First-principles data

crystal; space group; theory; result
MgZrPt; Pnma; r²SCAN; volume of the unit cell (12 atoms) 229.3 Å³
orthorhombic alpha-copper thiocyanate; -; PBE+D3; "unit-cell volume 509.4 Å³; number of formula units Z 8"
Nb7BaO9; P4/mmm, no. 123; r²SCAN; unit-cell volume (Z = 1) 219.6 Å³
Au2In; P63/mmc; GGA-PBEsol; "volume of the conventional unit cell 111.4 Å³; number of atoms in the cell 6"
Mo2NbHfN4; P3m1, no. 156; GGA-PBEsol; unit cell volume (Z = 1) 82.68 Å³
rhombohedral lanthanum aluminum oxide; -; SevenNet-0 (machine-learned potential); "unit-cell volume (hexagonal axes, 30 atoms) 334.4 Å³; volume per atom 11.15 Å³"
WTi; P4/nmm, no. 129; r²SCAN; unit-cell volume (Z = 2) 65.49 Å³
Zn2HgO3; C2/c, no. 15; r²SCAN; "unit cell volume 332.9 Å³; number of formula units Z 4"